Calculated properties

YRu2 (space group P63/mmc), (10-12) surface | r²SCAN | surface energy 1.96 J/m2